We ran DFT (r2SCAN) on SrBa2C6F5 (space group #194) and found that its volume of the conventional unit cell (Z = 2) is 370.2 Å³.
When VTaC (space group #156) is calculated with revTPSS, the volume of the conventional unit cell (Z = 1) is 36.80 Å³.
We ran vdW-DF2 on Mg5LiO3F5 (space group #160) and found that its volume of the conventional unit cell (hexagonal axes, Z = 3) is 496.5 Å³.
We ran hybrid DFT (HSE06) on Sr5BaS2Se4 (space group #8) and found that its volume of the conventional unit cell (24 atoms) is 734.4 Å³.
When ZrCrP (space group P4/nmm) is calculated with DFT (r2SCAN), the volume of the conventional unit cell is 92.64 Å³ and the number of formula units Z is 2.
We ran DFT (r2SCAN) on Sn3Pt2IrSc3 (space group #189) and found that its volume of the conventional unit cell is 173.5 Å³, its number of atoms in the cell is 9 and its volume per atom is 19.28 Å³.
When ordered Mg0.4Hg0.6Te (space group #44) is calculated with RPBE, the volume of the conventional unit cell is 730.7 Å³ and the number of atoms in the cell is 20.
We ran rev-vdW-DF2 on NbReS4 (space group P-6m2) and found that its volume of the conventional unit cell (6 atoms) is 110.2 Å³.
When Cr3SBr7 (space group P3m1) is calculated with r2SCAN+rVV10, the volume of the conventional unit cell (11 atoms) is 271.6 Å³.
When FeMoO4 (ferrous molybdate) (space group #109) is calculated with r2SCAN+U, the volume of the conventional unit cell is 262.1 Å³ and the number of formula units Z is 4.
When LiNiN (space group P4/mmm) is calculated with DFT (r2SCAN), the volume of the conventional unit cell (Z = 1) is 31.98 Å³ and the volume per atom is 10.66 Å³.
We ran rev-vdW-DF2 on TiHf2Te6 (space group #164) and found that its volume of the conventional unit cell (Z = 1) is 268.0 Å³ and its volume per atom is 29.78 Å³.
When Ti2CsCl7 (space group #13) is calculated with r2SCAN+U+rVV10, the volume of the conventional unit cell is 517.4 Å³ and the number of atoms in the cell is 20.
When TaNb3P4 (space group Pm) is calculated with DFT-PBE, the volume of the conventional unit cell is 137.8 Å³ and the number of formula units Z is 1.
We ran PET-OMat-S (machine-learned potential) on Sn3TiS7Se (space group #160) and found that its volume of the conventional unit cell (hexagonal axes) is 858.9 Å³ and its number of atoms in the cell is 36.
We ran DFT-PBEsol on In2Pt (space group #225) and found that its volume of the conventional unit cell (Z = 4) is 258.9 Å³.
We ran DFT-PBEsol on lautite (CuAsS) and found that its volume of the conventional unit cell (12 atoms) is 226.1 Å³.
When NbTaLa2O2N4 (space group #1) is calculated with DFT (r2SCAN), the volume of the conventional unit cell (20 atoms) is 267.6 Å³.
We ran r2SCAN+rVV10 on NSe2Cl3 (space group #14) and found that its volume of the conventional unit cell (Z = 4) is 592.1 Å³.
When β-bismuth fluoride is calculated with PBE+D3(BJ), the volume of the conventional unit cell (Z = 4) is 216.4 Å³.
When Zn2BaO3 (space group #71) is calculated with PBEsol+D3, the volume of the conventional unit cell is 155.6 Å³, the number of atoms in the cell is 12 and the volume per atom is 12.96 Å³.
We ran hybrid DFT (HSE06) on full-Heusler SnHfNi2 (space group #225) and found that its volume of the conventional unit cell (16 atoms) is 241.8 Å³ and its volume per atom is 15.11 Å³.
When Hf3O8 (space group #65) is calculated with DFT-PBE, the volume of the conventional unit cell (22 atoms) is 310.0 Å³.
When Yb2La2Te5 (space group #12) is calculated with DFT (r2SCAN), the volume of the conventional unit cell (18 atoms) is 663.5 Å³.
We ran DFT (r2SCAN) on BiSn2Ba (space group #8) and found that its volume of the conventional unit cell (Z = 8) is 1068 Å³ and its volume per atom is 33.38 Å³.
We ran DFT (LDA) on SnCoMnTi (space group #216) and found that its volume of the conventional unit cell is 208.8 Å³, its number of atoms in the cell is 16 and its volume per atom is 13.05 Å³.
When LiRhPtBi (space group F-43m) is calculated with MACE-MPA-0 (machine-learned potential), the volume of the conventional unit cell (Z = 4) is 271.6 Å³.
We ran HSE06+D3 on PbTlOBr (space group #129) and found that its volume of the conventional unit cell is 196.5 Å³, its number of formula units Z is 2 and its volume per atom is 24.56 Å³.
We ran HISS on InPd2Ta (space group #123) and found that its volume of the conventional unit cell (Z = 1) is 66.36 Å³.
When TiSn3O8 (space group I-42m) is calculated with DFT-PBE, the volume of the conventional unit cell (Z = 2) is 281.3 Å³.
When NbTaC2 (space group #187) is calculated with revPBE, the volume of the conventional unit cell is 53.41 Å³ and the number of formula units Z is 1.
When TaCs2OI4Br (space group #107) is calculated with SevenNet-l3i5 (machine-learned potential), the volume of the conventional unit cell (Z = 2) is 791.7 Å³.